{"formula": "KAgNpBr6", "sg": "P-31c", "xc": "r²SCAN+rVV10 shifted to the HSE06 gap", "static index of refraction (electronic only)": 1.87, "electronic part of the relative permittivity (ε_el)": 3.49, "n at 589 nm": 1.96, "long-wavelength Δn": 0.031, "birefringence at 589 nm": 0.059, "energy at which direct absorption first reaches 1 per micrometre [eV]": 2.44}